DFT results

Formula; Space group; Method; Remark; Result
Zn3Mn2V5; Pmm2, orthorhombic; r²SCAN; -; "largest site-resolved magnetic moment 3.12 μB; μ_0M_s 0.06 T; magnitude of the spin polarization at the Fermi level 6 %"
GdB3O6; C2/c, monoclinic; r²SCAN; the magnetic order is undecided; "largest site-resolved magnetic moment 6.88 μB; μ_0M_s 0.83 T; E(lowest non-FM order) − E(FM) 0.0 meV per magnetic atom"